Calculations on fluorine substituting for oxygen (F_{O}) in MgPd2PtO6 in Cmmm, orthorhombic (site 4j at 0 0.15 0.5, in equilibrium with the phases into which the crystal would decompose) with r2SCAN with HSE06 band edges (remark: further charges may be stable) yield a defect formation energy of the +1 charge state for EF at the valence band edge of 1.18 eV. Calculations on RbCl in Pm-3m (at 300 K) with r2SCAN+rVV10 yield a median heat-carrier MFP of 12 nm, a median group velocity of heat-carrying phonons of 2.1 km s⁻¹ and a thermal-conductivity-weighted median phonon lifetime of 5.5 ps. With r2SCAN+U, we obtain for CeCrSbO6 in P-31c a splitting between the lowest CB and the next like-spin CB of 0.00 eV, a hole eff. mass of 6.0 m0, a hole DOS effective mass of 5.9 m0, an effective density of states in the valence band at 300 K of 3.6e+20 cm⁻³ and an energy separation to the next valence band of the same spin of 0.00 eV. Calculations on ScTi2In in Ama2, orthorhombic with DFT-r2SCAN yield a ΔHf of -0.24 eV per atom.